DFT results

formula & space group & theory & remark & result \\
\hline
Cr3V4 & #8 & r2SCAN meta-GGA & - & magnetic moment per formula unit 0.00 μB \\
CsSiAsTe & P-43m & r2SCAN meta-GGA & - & total magnetic moment 0.00 μB/formula unit \\
Be2LiRbH6 & #5 & r2SCAN meta-GGA & - & total spin moment 0.00 μB per formula unit \\
CsKrF3 & Cmmm & r2SCAN meta-GGA & - & magnetic moment 0.00 μB per formula unit \\
Pt7Ni5 & #25 & r2SCAN meta-GGA & - & magnetic moment per formula unit 6.75 μB \\
AlGaZn4 & #194 & GGA-PBEsol & - & total spin moment 0.00 μB per formula unit \\
MnPd5P & P4/mmm & PBEsol+SOC & - & total spin moment 4.40 μB per formula unit \\
Na5Tl2Cl7 & Cmmm & r2SCAN meta-GGA & - & net magnetic moment 0.00 μB per formula unit \\
Be15GeSi16As32 & #82 & r²SCANh & - & magnetic moment per formula unit 0.00 μB \\
VMoNi4 & Pmmm & r2SCAN meta-GGA & - & net moment 0.00 μB/formula unit \\
In7Te10 & R32 & r²SCAN+rVV10 & - & magnetic moment 0.00 μB per formula unit \\
Hf2TaB4N & P63/mmc & r2SCAN meta-GGA & - & total spin moment 0.00 μB per formula unit \\
NiY2Si2 & #63 & r2SCAN meta-GGA & - & total spin moment 0.00 μB/formula unit \\
Ag6Au2Mn & #2 & HSE06 hybrid DFT & another spin order may be lower & magnetic moment 4.68 μB/formula unit \\
NdNaO2 & #141 & PBEsol+SOC & other calculations of this phase find no net moment & magnetic moment 2.95 μB per formula unit \\
TiGa5Sm3O14 & #143 & r2SCAN meta-GGA & 4f moments left out & net moment 0.00 μB/formula unit \\
Zr2VS4Te2 & Cm & GAM & another spin order may be lower & magnetic moment 1.39 μB per formula unit \\
MnLiGeO4 & #74 & r²SCAN+U & - & total spin moment per formula unit 0.00 μB \\
B2 MgDy & - & r2SCAN meta-GGA & 4f moments left out & total magnetic moment per formula unit 0.00 μB \\
Sr2MnMoO6 & P21/c & r²SCAN+U & - & total magnetic moment 0.00 μB per formula unit \\
ZnPd6Ta & #123 & r2SCAN meta-GGA & - & net moment 0.00 μB/formula unit \\
Ir3Y4Cl2 & #139 & r²SCAN+rVV10 & - & magnetic moment per formula unit 0.00 μB \\
ScBiS3 & #161 & rev-vdW-DF2 & - & total magnetization 0.00 μB per formula unit \\
Sr2CrOsO6 & P4/mbm & r²SCAN+U & - & net magnetic moment per f.u. 0.00 Bohr magnetons \\